Simulation summary

* Ba4BiAsO in I4mm: r²SCAN + spin-orbit coupling (remark: The undoped crystal's own electrons and holes change the coefficient by 10 μV/K or more up to 10¹⁸ per cm³ at 600 K and up to 10¹⁹ at 900 K, and the second set's often at heavier doping and lower temperature too. Those values hang on the gap, and on giving electrons and holes the same relaxation time. r2SCAN usually makes a gap too narrow. HSE06 gives these bands a gap of 0.70 eV) S (undoped, 300 K) -25 uV/K, S (undoped, 600 K) -34 uV/K, S (undoped, 900 K) -45 uV/K
* Hg2CdSe2S in Cmc21: r²SCAN + spin-orbit coupling (remark: The undoped crystal's own electrons and holes change the coefficient by 10 μV/K or more up to 10¹⁹ per cm³ at 300 K, up to 10¹⁹ at 600 K and up to 10²⁰ at 900 K, and the second set's often at heavier doping and lower temperature too. Those values, of which some even have their sign reversed, hang on the gap, and on giving electrons and holes the same relaxation time. r2SCAN usually makes a gap too narrow. HSE06 gives these bands a gap of 0.54 eV) S (undoped, 300 K) -136 uV/K, S (undoped, 600 K) -106 uV/K, S (undoped, 900 K) -95 uV/K
* HgZn2S3 in Fdd2: r²SCAN + spin-orbit coupling S_a (undoped, 900 K) -477 uV/K, intrinsic Seebeck coefficient along the b axis at 900 K -590 uV/K, S_c (undoped, 900 K) -497 uV/K
* LaAgPb in P6_3mc: r²SCAN + spin-orbit coupling (remark: The undoped crystal's own electrons and holes change the coefficient by 10 μV/K or more up to 10²⁰ per cm³ at 300 K, up to 10²⁰ at 600 K and up to 10²⁰ at 900 K, and the second set's often at heavier doping and lower temperature too. Those values, of which some even have their sign reversed, hang on the overlap, and on giving electrons and holes the same relaxation time. r2SCAN can close a real gap) S (undoped, 300 K) -39 uV/K, S (undoped, 600 K) -44 uV/K, S (undoped, 900 K) -36 uV/K
* alpha-ruthenium tetraphosphide: HSE06 + spin-orbit coupling undoped Seebeck coefficient along the best-conducting direction at 900 K 369 uV/K, Seebeck coefficient S of the undoped material at 900 K along the axis of second-highest conductivity -109 uV/K, undoped Seebeck coefficient along the third-best conducting direction at 900 K 352 uV/K
* CaMg2SbAs in P3m1: r²SCAN + spin-orbit coupling (remark: The undoped crystal's own electrons and holes change the coefficient by 10 μV/K or more up to 10¹⁸ per cm³ at 900 K, and the second set's often at heavier doping and lower temperature too. Those values hang on the gap, and on giving electrons and holes the same relaxation time. r2SCAN usually makes a gap too narrow. HSE06 gives these bands a gap of 1.36 eV) S (undoped, 600 K) -230 uV/K, S (undoped, 900 K) -210 uV/K
* AgCuGa2Te2Se2 in C2: HSE06 + spin-orbit coupling undoped Seebeck coefficient along the best-conducting direction at 600 K -482 uV/K, undoped Seebeck coefficient along the best-conducting direction at 900 K -336 uV/K, Seebeck coefficient S of the undoped material at 600 K along the axis of second-highest conductivity -630 uV/K, Seebeck coefficient S of the undoped material at 900 K along the axis of second-highest conductivity -422 uV/K, undoped Seebeck coefficient along the third-best conducting direction at 600 K -679 uV/K, undoped Seebeck coefficient along the third-best conducting direction at 900 K -448 uV/K
* MgTa2N4 in Cmcm: r²SCAN + spin-orbit coupling (remark: The undoped crystal's own electrons and holes change the coefficient by 10 μV/K or more up to 10¹⁸ per cm³ at 900 K, and the second set's often at heavier doping and lower temperature too. Those values hang on the gap, and on giving electrons and holes the same relaxation time. r2SCAN usually makes a gap too narrow. HSE06 gives these bands a gap of 1.29 eV) S_a (undoped, 600 K) -181 uV/K, S_a (undoped, 900 K) -242 uV/K, intrinsic Seebeck coefficient along the b axis at 600 K 208 uV/K, intrinsic Seebeck coefficient along the b axis at 900 K 72 uV/K, S_c (undoped, 600 K) 318 uV/K, S_c (undoped, 900 K) 249 uV/K
* CuAuGa2S4 in I-4: HSE06 + spin-orbit coupling S_a (undoped, 900 K) -673 uV/K, S_c (undoped, 900 K) -648 uV/K
* Cu2MgSiTe3S in Cm: r²SCAN + spin-orbit coupling (remark: The undoped crystal's own electrons and holes change the coefficient by 10 μV/K or more up to 10¹⁸ per cm³ at 900 K, and the second set's often at heavier doping and lower temperature too. Those values hang on the gap, and on giving electrons and holes the same relaxation time. r2SCAN usually makes a gap too narrow. HSE06 gives these bands a gap of 1.62 eV) S (undoped, 600 K) -212 uV/K, S (undoped, 900 K) -122 uV/K
* kesterite Cu2BeSnSe4: r²SCAN + spin-orbit coupling (remark: The undoped crystal's own electrons and holes change the coefficient by 10 μV/K or more up to 10¹⁸ per cm³ at 600 K and up to 10¹⁹ at 900 K, and the second set's often at heavier doping and lower temperature too. Those values, of which some even have their sign reversed, hang on the gap, and on giving electrons and holes the same relaxation time. r2SCAN usually makes a gap too narrow. HSE06 gives these bands a gap of 1.12 eV) S_a (undoped, 300 K) -587 uV/K, S_a (undoped, 600 K) -296 uV/K, S_a (undoped, 900 K) -203 uV/K, S_c (undoped, 300 K) -496 uV/K, S_c (undoped, 600 K) -201 uV/K, S_c (undoped, 900 K) -90 uV/K
* TbIr3B2 in P6/mmm: r²SCAN + spin-orbit coupling (remark: The undoped crystal's own electrons and holes change the coefficient by 10 μV/K or more up to 10²¹ per cm³ at 300 K, up to 10²¹ at 600 K and up to 10²¹ at 900 K, and the second set's often at heavier doping and lower temperature too. Those values, of which some even have their sign reversed, hang on the overlap, and on giving electrons and holes the same relaxation time. r2SCAN can close a real gap. In the DFT code and without spin-orbit coupling, HSE06 gives these bands no gap) S (undoped, 300 K) -11 uV/K, S (undoped, 600 K) -21 uV/K, S (undoped, 900 K) -28 uV/K
* AgCuIn2S4 in I-42m: HSE06 + spin-orbit coupling S (undoped, 600 K) -622 uV/K, S (undoped, 900 K) -401 uV/K
* Ba2CaP2 in P2_1/c: r²SCAN + spin-orbit coupling S (undoped, 900 K) -694 uV/K
* SbAs3Se6 in P21/m: r²SCAN + spin-orbit coupling (remark: The undoped crystal's own electrons and holes change the coefficient by 10 μV/K or more up to 10¹⁸ per cm³ at 600 K and up to 10¹⁹ at 900 K, and the second set's often at heavier doping and lower temperature too. Those values, of which some even have their sign reversed, hang on the gap, and on giving electrons and holes the same relaxation time. r2SCAN usually makes a gap too narrow. HSE06 gives these bands a gap of 0.91 eV) undoped Seebeck coefficient along the best-conducting direction at 300 K -510 uV/K, undoped Seebeck coefficient along the best-conducting direction at 600 K -302 uV/K, undoped Seebeck coefficient along the best-conducting direction at 900 K -225 uV/K, Seebeck coefficient S of the undoped material at 300 K along the axis of second-highest conductivity -393 uV/K, Seebeck coefficient S of the undoped material at 600 K along the axis of second-highest conductivity -219 uV/K, Seebeck coefficient S of the undoped material at 900 K along the axis of second-highest conductivity -140 uV/K
* Cu2CdO4 in I4_1/a: HSE06 + spin-orbit coupling S_a (undoped, 900 K) -760 uV/K, S_c (undoped, 900 K) -110 uV/K
* BiRuTe in P2_1/c: r²SCAN + spin-orbit coupling (remark: The undoped crystal's own electrons and holes change the coefficient by 10 μV/K or more up to 10¹⁹ per cm³ at 600 K and up to 10²⁰ at 900 K, and the second set's often at heavier doping and lower temperature too. Those values, of which some even have their sign reversed, hang on the gap, and on giving electrons and holes the same relaxation time. r2SCAN usually makes a gap too narrow. HSE06 gives these bands a gap of 0.76 eV) undoped Seebeck coefficient along the best-conducting direction at 300 K -22 uV/K, undoped Seebeck coefficient along the best-conducting direction at 600 K -150 uV/K, undoped Seebeck coefficient along the best-conducting direction at 900 K -127 uV/K, Seebeck coefficient S of the undoped material at 300 K along the axis of second-highest conductivity -147 uV/K, Seebeck coefficient S of the undoped material at 600 K along the axis of second-highest conductivity -72 uV/K, Seebeck coefficient S of the undoped material at 900 K along the axis of second-highest conductivity -71 uV/K
* silicon phosphide in R-3m: r²SCAN + spin-orbit coupling (remark: The undoped crystal's own electrons and holes change the coefficient by 10 μV/K or more up to 10¹⁸ per cm³ at 600 K and up to 10¹⁹ at 900 K, and the second set's often at heavier doping and lower temperature too. Those values hang on the gap, and on giving electrons and holes the same relaxation time. r2SCAN usually makes a gap too narrow. HSE06 gives these bands a gap of 1.09 eV) S_a (undoped, 600 K) -526 uV/K, S_a (undoped, 900 K) -417 uV/K, S_c (undoped, 600 K) 344 uV/K, S_c (undoped, 900 K) 258 uV/K
* tungsten aluminum boride MAB phase: HSE06 + spin-orbit coupling S_c (undoped, 300 K) -13 uV/K, S_c (undoped, 600 K) -19 uV/K, S_c (undoped, 900 K) -21 uV/K
* Ba2GeP2 in P21/c: HSE06 + spin-orbit coupling S (undoped, 600 K) -361 uV/K, S (undoped, 900 K) -282 uV/K
* AgPSe in Pnma: r²SCAN + spin-orbit coupling (remark: The undoped crystal's own electrons and holes change the coefficient by 10 μV/K or more up to 10²⁰ per cm³ at 300 K, up to 10²⁰ at 600 K and up to 10²¹ at 900 K, and the second set's often at heavier doping and lower temperature too. Those values, of which some even have their sign reversed, hang on the overlap, and on giving electrons and holes the same relaxation time. r2SCAN can close a real gap) S_c (undoped, 600 K) 38 uV/K, S_c (undoped, 900 K) 53 uV/K
* lead(IV) sulfide in Pa-3: HSE06 + spin-orbit coupling S (undoped, 600 K) 563 uV/K, S (undoped, 900 K) 427 uV/K
* CdSb2 in I4_122: HSE06 + spin-orbit coupling S (undoped, 300 K) -172 uV/K, S (undoped, 600 K) -133 uV/K, S (undoped, 900 K) -121 uV/K
* ordered Cd0.25Zn0.75Se in Amm2: r²SCAN + spin-orbit coupling S (undoped, 900 K) -576 uV/K